Na2Np2O7 (C2/m) by r2SCAN+U → energy above hull 0.0 meV/atom, density 6.71 g/cm³
HgCd(SCN)4 (cadmium mercury tetrathiocyanate) (No. 82) by r2SCAN → energy above hull 306 meV/atom, cohesive energy 4.35 eV/atom, density 3.16 g/cm³, formation energy with spin-orbit coupling 0.151 eV/atom [observed: density = 3.3 g/cm³ (single crystal, measured density)]
Ag2HgSiSe2S2 (No. 5) by r2SCAN → energy above hull 37 meV/atom, cohesive energy 3.10 eV/atom, density 5.79 g/cm³, formation energy with spin-orbit coupling -0.367 eV/atom
Li2Ni(PO4)F (Pnma) by r2SCAN+U → energy above hull 0.0 meV/atom, density 3.49 g/cm³
MgIn2Po4 (No. 121) by r2SCAN+rVV10 → energy above hull 0.0 meV/atom, cohesive energy 2.82 eV/atom, density 6.86 g/cm³, formation energy with spin-orbit coupling -0.326 eV/atom
Pb2NpO5 (No. 71) by r2SCAN → energy above hull 2 meV/atom, cohesive energy 5.22 eV/atom, density 9.27 g/cm³, formation energy with spin-orbit coupling -2.145 eV/atom
TlCrH2Cl8 (P-1) by r2SCAN+U+rVV10 → energy above hull 39 meV/atom, density 3.33 g/cm³, formation energy with spin-orbit coupling -0.907 eV/atom
Ca3CoScO6 (R-3c) by r2SCAN+U → energy above hull 0.0 meV/atom, density 4.19 g/cm³